RbO4I (F-43m) | PBE | lattice constant a: 8.548 angstrom | mass per unit volume: 2.939 g/cm3 | shortest Rb–neighbor distance in the first coordination shell: 3.547 angstrom | longest Rb–neighbour distance in the first coordination sphere: 3.547 angstrom [experiment: RbO4I (I41/a): density = 3.918 g/cm³ (289 K)]
rhombohedral ordered Sc<sub>0.5</sub>Al<sub>0.5</sub>N (R-3m), -1.6% biaxial strain parallel to (0001) | PBEsol | lattice constant a: 2.985 angstrom | length of lattice vector c: 14.79 angstrom | mass per unit volume: 4.366 g/cm3 | mean nearest-neighbor separation: 2.091 angstrom | shortest Sc–neighbor distance in the first coordination shell: 2.178 angstrom | longest Sc–neighbour distance in the first coordination sphere: 2.178 angstrom
rhombohedral perovskite NbKO<sub>3</sub>, -1.5% biaxial strain parallel to (0001) | PBEsol | lattice constant a: 5.572 angstrom | length of lattice vector c: 7.015 angstrom | mass per unit volume: 4.754 g/cm3 | mean nearest-neighbor separation: 2.074 angstrom | shortest O–neighbor distance in the first coordination shell: 1.903 angstrom | longest O–neighbour distance in the first coordination sphere: 2.083 angstrom [experiment: unstrained NbKO3 (distorted perovskite, Amm2): density = 4.62 g/cm³]
AuInSb (P4/nmm) | r²SCAN | lattice constant a: 4.743 angstrom | length of lattice vector c: 6.698 angstrom | mass per unit volume: 9.557 g/cm3 | mean nearest-neighbor separation: 2.888 angstrom
monoclinic ordered GeS<sub>0.125</sub>Se<sub>0.875</sub> (Cm) | rev-vdW-DF2 | lattice constant a: 8.794 angstrom | unit-cell parameter b: 7.722 angstrom | length of lattice vector c: 10.92 angstrom | mass per unit volume: 5.221 g/cm3 | mean nearest-neighbor separation: 2.559 angstrom | cell angle beta (conventional cell): 90.18 °
rhombohedral SnGeSSe (R3m) | PBEsol | lattice constant a: 3.978 angstrom | length of lattice vector c: 19.92 angstrom | mass per unit volume: 5.516 g/cm3 | mean nearest-neighbor separation: 2.727 angstrom | shortest Sn–neighbor distance in the first coordination shell: 2.752 angstrom | longest Sn–neighbour distance in the first coordination sphere: 3.069 angstrom
rhombohedral TiZrC (R3m) | PBEsol | lattice constant a: 3.186 angstrom | length of lattice vector c: 15.10 angstrom | mass per unit volume: 5.673 g/cm3 | mean nearest-neighbor separation: 2.167 angstrom
rock-salt CsF | PBEsol | lattice constant a: 5.957 angstrom | mass per unit volume: 4.772 g/cm3 | mean nearest-neighbor separation: 2.979 angstrom | shortest F–neighbor distance in the first coordination shell: 2.979 angstrom | longest F–neighbour distance in the first coordination sphere: 2.979 angstrom [experiment: a = 6.01 Å (cF8), density = 4.64 g/cm³ (single crystal)]
trigonal ordered In<sub>0.5</sub>Ga<sub>0.5</sub>N (P3m1) | PBEsol | lattice constant a: 3.351 angstrom | length of lattice vector c: 5.493 angstrom | mass per unit volume: 6.608 g/cm3 | mean nearest-neighbor separation: 1.993 angstrom | shortest N–neighbor distance in the first coordination shell: 1.925 angstrom | longest N–neighbour distance in the first coordination sphere: 2.166 angstrom
AgIn (P3m1) | PBEsol | lattice constant a: 3.176 angstrom | length of lattice vector c: 9.319 angstrom | mass per unit volume: 9.085 g/cm3 | mean nearest-neighbor separation: 2.869 angstrom | shortest nearest-neighbor distance: 2.821 angstrom
hexagonal MnTm<sub>2</sub>Si<sub>3</sub> (P6<sub>3</sub>/mmc) | PBE | lattice constant a: 8.117 angstrom | length of lattice vector c: 7.669 angstrom
IrO2, (100) film, about 11 Å thick | PBEsol | lattice constant a: 3.151 angstrom | unit-cell parameter b: 4.467 angstrom | mean nearest-neighbor separation: 1.955 angstrom | thickness t measured between outermost atomic centres: 10.97 angstrom
rhombohedral AlGa<sub>2</sub>InO<sub>6</sub> (R3), -1.2% biaxial strain parallel to (0001) | PBEsol | lattice constant a: 5.017 angstrom | length of lattice vector c: 13.77 angstrom | mass per unit volume: 6.261 g/cm3 | mean nearest-neighbor separation: 1.924 angstrom | shortest O–neighbor distance in the first coordination shell: 1.901 angstrom | longest O–neighbour distance in the first coordination sphere: 2.254 angstrom
cassiterite (SnO<sub>2</sub>), -1% biaxial strain parallel to (001) | PBEsol | lattice constant a: 4.723 angstrom | length of lattice vector c: 3.237 angstrom | mass per unit volume: 6.932 g/cm3 | mean nearest-neighbor separation: 2.047 angstrom | shortest Sn–neighbor distance in the first coordination shell: 2.047 angstrom | longest Sn–neighbour distance in the first coordination sphere: 2.071 angstrom [experiment: unstrained SnO2 (P42/mnm): a = 4.74 Å; unstrained SnO2 (tetragonal, P42/mnm): density = 6950 kg/m³ (293 K)]
CuAu-ordered Al<sub>0.5</sub>Ga<sub>0.5</sub>N | PBE | lattice constant a: 3.168 angstrom | length of lattice vector c: 4.462 angstrom
zinc-blende CdTe (F-43m), at 4 GPa | PBEsol | lattice constant a: 6.303 angstrom | mass per unit volume: 6.367 g/cm3 | mean nearest-neighbor separation: 2.729 angstrom | shortest Cd–neighbor distance in the first coordination shell: 2.729 angstrom | longest Cd–neighbour distance in the first coordination sphere: 2.729 angstrom | volumetric change: -7.547 % [experiment: CdTe (F-43m) at ambient pressure: a = 6.482 Å, density = 5.85 g/cm³ (300 K)]
rock-salt LiF, +2% biaxial strain parallel to (111) | PBEsol | lattice constant a: 4.045 angstrom | mass per unit volume: 2.604 g/cm3 | mean nearest-neighbor separation: 2.023 angstrom | shortest F–neighbor distance in the first coordination shell: 2.023 angstrom | longest F–neighbour distance in the first coordination sphere: 2.023 angstrom | ε<sub>zz</sub> (z normal to the (111) plane): -0.857 % [experiment: unstrained LiF (rock-salt, Fm-3m): density = 2.6 g/cm³; unstrained LiF (sodium chloride structure, Fm-3m): a = 4.02 Å (298 K)]
orthorhombic Al<sub>2</sub>GaP<sub>2</sub>As (Imm2) | PBEsol | lattice constant a: 3.916 angstrom | unit-cell parameter b: 11.73 angstrom | length of lattice vector c: 5.525 angstrom | mass per unit volume: 3.408 g/cm3 | mean nearest-neighbor separation: 2.377 angstrom
Ag (Fm-3m), at 15 GPa | PBEsol | lattice constant a: 3.927 angstrom | mass per unit volume: 11.83 g/cm3 | mean nearest-neighbor separation: 2.777 angstrom | shortest Ag–neighbor distance in the first coordination shell: 2.777 angstrom | longest Ag–neighbour distance in the first coordination sphere: 2.777 angstrom | volumetric change: -9.122 % [experiment: Ag (cubic, Fm-3m) at ambient pressure: density = 10.49 g/cm³; Ag (fcc, Fm-3m): a = 4.09 Å (in calcined multiphase oxide composite powder, XRD Rietveld refinement)]
delafossite CuScO<sub>2</sub> (R-3m) | PBEsol | lattice constant a: 3.207 angstrom | length of lattice vector c: 16.98 angstrom | mass per unit volume: 4.627 g/cm3 | mean nearest-neighbor separation: 1.890 angstrom | shortest Cu–neighbor distance in the first coordination shell: 1.817 angstrom | longest Cu–neighbour distance in the first coordination sphere: 1.817 angstrom [experiment: a = 3.22, c = 17.099 Å (delafossite)]
B1 RbCl | PBEsol | lattice constant a: 6.542 angstrom | mass per unit volume: 2.869 g/cm3 | mean nearest-neighbor separation: 3.271 angstrom | shortest Rb–neighbor distance in the first coordination shell: 3.271 angstrom | longest Rb–neighbour distance in the first coordination sphere: 3.271 angstrom [experiment: a = 6.6 Å, density = 2.76 g/cm³ (cubic, 298 K)]
B1 RbF, P = 2 GPa | PBEsol | lattice constant a: 5.496 angstrom | mass per unit volume: 4.179 g/cm3 | mean nearest-neighbor separation: 2.748 angstrom | shortest F–neighbor distance in the first coordination shell: 2.748 angstrom | longest F–neighbour distance in the first coordination sphere: 2.748 angstrom | volumetric change: -5.920 % [experiment: RbF (Fm-3m) at ambient pressure: a = 5.64 Å (298 K); RbF (rock salt, Fm-3m) at ambient pressure: density = 3.843 g/cm³ (polycrystal)]
BiSbSeTe<sub>2</sub>, 2D sheet | PBE+D3(BJ) | lattice constant a: 4.210 angstrom | mean nearest-neighbor separation: 3.005 angstrom | thickness t measured between outermost atomic centres: 7.176 angstrom
Sn2S3Se (P3m1) | PBE+D3(BJ) | lattice constant a: 3.708 angstrom | length of lattice vector c: 23.50 angstrom